(100)-oriented BaAg₂SiSe₄ surface (I-42m, no. 121), outermost layer 2 Se, subsurface BaAg₂Si; r2SCAN+rVV10; surface energy: 0.44 J/m²
CsGeO₆I (P312, no. 149); r²SCAN; shear modulus (Hill average): 29.29 GPa; Young's modulus (Hill average): 76.03 GPa; elastic constant C11: 175.6 GPa; elastic constant C12: 75.36 GPa; elastic constant C13: 18.83 GPa; elastic constant C33: 70.04 GPa
(112)-oriented Sr₃Bi₄ surface (Cmcm, no. 63); r²SCAN; work function: 3.65 eV
Sc₃Pd₂Ga₄ (C2/m, no. 12); r²SCAN; reflectance (450 nm): 43 %; reflectance (550 nm): 50 %; reflectance (633 nm): 54 %; reflectance (650 nm): 55 %